First-principles data

r2SCAN run on AlCuGe2S6 (space group No. 15) finished: magnitude of the Al quadrupole coupling constant = 3.49 MHz, highest ν_NQR(Al) = 0.935 MHz, Vzz at the Ge nucleus = -2.25 ×10²¹ V/m², Ge-site field-gradient asymmetry parameter = 0.90, magnitude of the Ge quadrupole coupling constant = 10.7 MHz, highest ν_NQR(Ge) = 1.66 MHz
r2SCAN run on K2Al2O(PO4)2 (space group P-1) finished: magnitude of the Al quadrupole coupling constant = 8.63 MHz, highest ν_NQR(Al) = 2.58 MHz, Vzz at the P nucleus = -4.36 ×10²¹ V/m², P-site field-gradient asymmetry parameter = 0.21
r2SCAN run on Ir2TaZr (space group No. 51) finished: magnitude of the Ta quadrupole coupling constant = 330 MHz, highest ν_NQR(Ta) = 69.0 MHz
r²SCAN+U run on VGdO3 (space group No. 7) finished: magnitude of the V quadrupole coupling constant = 10.2 MHz, highest ν_NQR(V) = 2.19 MHz